{"compound": "Li3NbO4", "space_group": "I4/mmm", "method": "r2SCAN", "remark": "has imaginary modes", "phonon ω_min (imaginary modes negative) [1/cm]": -152, "maximum phonon wavenumber [1/cm]": 831, "highest long-wavelength LO phonon frequency ωLO [1/cm]": 831}
{"compound": "Sr3Ta2MoO9", "space_group": "P-3m1", "method": "r2SCAN+U", "remark": "has imaginary modes", "phonon ω_min (imaginary modes negative) [1/cm]": -128}